1. CuAgCdSnS2Te2 (C2): r2SCAN meta-GGA (remark: doubtful: the gap is so narrow that the bands may be crossed or inverted) calculated E_gap 0.0 eV
2. trigonal YbCrTeO₆ (P3̄1c, no. 163): HSE06 hybrid DFT calculated E_gap 3.6 eV
3. Y3MoO7 (C2221): r2SCAN+U calculated E_gap 1.1 eV
4. monoclinic AuIr(SO₄)₂ (C2/m, no. 12): HSE06 hybrid DFT calculated E_gap 3.2 eV